Calculations on Li9Fe5O14 in No. 5 (double counting: following, kelvin: 1200) with PBEsol+DMFT at 1200 K, paramagnetic yield a paramagnetic DMFT band gap of 0.7 eV, a largest long-lived local moment along one axis in paramagnetic DMFT of 4.6 Bohr magnetons and a largest unscreened (instantaneous) local moment along one axis within DMFT of 4.66 Bohr magnetons.